Simulation summary

When FeSb2 (I4/mcm) is calculated with PBEsol+DMFT, the electronic heat capacity coefficient is 21.057 mJ/(mol K²).

We ran r²SCAN, harmonic, at constant volume on iron cobalt aluminum boride (Fe2Co7Al2B8) (I-4m2, no. 119) and found that its harmonic heat capacity C_V at 298 K (r2SCAN) is 348 J/(mol K).

When Sc2Mg2PtAuZn2 (P-4m2, no. 115) is calculated with r2SCAN meta-GGA, the energy above hull (E_hull) is 28 meV/atom, the E_coh per atom is 3.60 eV per atom, the electronic DOS g(E_F) is 0.50 per eV per atom, the unenhanced Sommerfeld coefficient γ is 9.44 mJ/(mol K²), the D_calc is 7.89 g cm⁻³ and the ΔH_f (incl. SOC) is -0.666 eV per atom.

When Ta2MoSe2Te4 (P3m1, no. 156) is calculated with PBEsol+DMFT, the electronic heat capacity coefficient is 20.619 mJ/(mol K²).

When palladium platinum germanide (Pd3Pt3Ge8) (P2/m, no. 10) (P2/m-type order, 100% pairs of dissimilar atoms) is calculated with PBEsol+DMFT, the electronic heat capacity coefficient is 10.30 mJ/(mol K²).

We ran r2SCAN meta-GGA on calcium rhodium aluminum silicide (CaRhAlSi2) (I-4m2, no. 119) and found that its energy above hull (E_hull) is 0.0 meV/atom, its E_coh per atom is 4.82 eV per atom, its electronic DOS g(E_F) is 0.25 per eV per atom, its unenhanced Sommerfeld coefficient γ is 2.90 mJ/(mol K²) and its D_calc is 4.43 g cm⁻³.

We ran PBEsol+DMFT on iron palladium selenide (FePd2Se2) (Ibam, no. 72) and found that its electronic heat capacity coefficient is 9.045 mJ/(mol K²).

We ran PBEsol+DMFT on the Co-Pt-Al compound CoPtAl2 (P21, no. 4) ([100] axis strained uniaxially by +0.75%) and found that its electronic heat capacity coefficient is 12.096 mJ/(mol K²).

We ran r2SCAN meta-GGA on the Sr-Y-Zn compound SrY3Zn4 (P4/mmm, no. 123) and found that its energy above hull (E_hull) is 68 meV/atom, its E_coh per atom is 2.80 eV per atom, its electronic DOS g(E_F) is 0.75 per eV per atom, its unenhanced Sommerfeld coefficient γ is 14.08 mJ/(mol K²) and its D_calc is 5.33 g cm⁻³.

When the Ni-Pt compound Ni2Pt (Cmcm, no. 63) is calculated with r2SCAN meta-GGA, the energy above hull (E_hull) is 60 meV/atom, the E_coh per atom is 5.04 eV per atom, the electronic DOS g(E_F) is 1.16 per eV per atom, the unenhanced Sommerfeld coefficient γ is 8.22 mJ/(mol K²), the D_calc is 14.01 g cm⁻³ and the ΔH_f (incl. SOC) is -0.042 eV per atom.

When the Pd-Ag-Al compound PdAgAl2 (P4/mmm, no. 123) is calculated with r2SCAN meta-GGA, the energy above hull (E_hull) is 66 meV/atom, the E_coh per atom is 4.00 eV per atom, the electronic DOS g(E_F) is 0.20 per eV per atom, the unenhanced Sommerfeld coefficient γ is 1.88 mJ/(mol K²) and the D_calc is 7.38 g cm⁻³.

When Ba7GdAlZrTi6O24 (R3m, no. 160) (element: Gd) is calculated with a learned potential, harmonic, at constant volume, without any electrons' part, on a structure that the potential relaxed and DFT didn't, the constant-volume heat capacity C_V at 298 K (MLIP, harmonic approximation) is 792 J/(mol K).

When the Co-Ni-Pd compound Co6NiPd (Pm, no. 6) is calculated with PBEsol+DMFT, the electronic heat capacity coefficient is 143.76 mJ/(mol K²).

We ran r2SCAN meta-GGA on potassium lithium silicide (K3LiSi4) (Pnma, no. 62) and found that its isochoric heat capacity C_V at T = 50 K is 68.0 J/(mol K), its isochoric heat capacity C_V at T = 100 K is 120.0 J/(mol K), its isochoric heat capacity C_V at T = 200 K is 164.8 J/(mol K), its isochoric heat capacity C_V at T = 298 K is 180.8 J/(mol K), its isochoric heat capacity C_V at T = 600 K is 194.4 J/(mol K) and its isochoric heat capacity C_V at T = 1000 K is 197.6 J/(mol K).

When the Ir-Rh-Co-Al compound IrRh2CoAl4 (R-3m, no. 166) is calculated with PBEsol+DMFT, the electronic heat capacity coefficient is 9.888 mJ/(mol K²).

When calcium yttrium vanadium oxide (Ca3YV4O12) (Pm, no. 6) is calculated with r²SCAN+U, the energy above hull (E_hull) is 1 meV/atom, the electronic DOS g(E_F) is 0.09 per eV per atom, the unenhanced Sommerfeld coefficient γ is 4.4 mJ/(mol K²) and the D_calc is 4.63 g cm⁻³.